r2SCAN meta-GGA predicts that YAu2Zn (Fm-3m) has a unit cell volume of 311.7 Å³ and a number of formula units Z of 4.
r2SCAN meta-GGA gives Rh5Al (P4/mmm, #123) a unit cell volume (6 atoms) of 81.68 Å³.
r2SCAN meta-GGA predicts that HfGe (P63/mmc) has a unit cell volume of 78.64 Å³ and a number of atoms in the cell of 4.
optPBE-vdW gives YTe2 (P4/nmm) a unit cell volume (Z = 2) of 178.7 Å³.
EAM (force field) predicts that NiAu4Cu (P4/mmm, #123) has a unit cell volume of 91.04 Å³ and a number of atoms in the cell of 6.
r2SCAN meta-GGA gives ordered Cd0.125Hg0.375Mg0.5S0.25Se0.75 (Cm, #8) a unit cell volume of 861.7 Å³ and a number of atoms in the cell of 32.
r2SCAN meta-GGA predicts that rocksalt niobium(IV) carbide (Fm-3m, #225) has a unit cell volume (8 atoms) of 90.00 Å³.
MACE-MPA-0+D3(BJ) (machine-learned potential) gives Cu2N2C2SO (Pm) (remark: doubtful: it relaxed to a cell whose proportions differ from the given one's by over 8%) a unit cell volume (Z = 1) of 117.9 Å³.